{"compound": "Ni₂ScCaSi₄", "space_group": "No. 38", "method": "r2SCAN meta-GGA", "mean Bader charge (Ca) [e]": 1.35, "mean Bader charge (Sc) [e]": 1.62, "mean Bader charge (Ni) [e]": -1.03, "mean Bader charge (Si) [e]": -0.23}
{"compound": "MoPuPaO₆", "space_group": "No. 163", "method": "r2SCAN+U", "mean Bader charge (Pa) [e]": 2.92, "mean Bader charge (Pu) [e]": 2.52, "mean Bader charge (Mo) [e]": 2.01, "mean Bader charge (O) [e]": -1.24}
{"compound": "Pt₄TaZr", "space_group": "No. 12", "method": "r2SCAN meta-GGA", "mean Bader charge (Zr) [e]": 1.91, "mean Bader charge (Ta) [e]": 1.81, "mean Bader charge (Pt) [e]": -0.93}
{"compound": "Ag₂Y₆Ge", "space_group": "No. 189", "method": "r2SCAN meta-GGA", "mean Bader charge (Y) [e]": 1.18, "mean Bader charge (Ag) [e]": -2.24, "mean Bader charge (Ge) [e]": -2.62}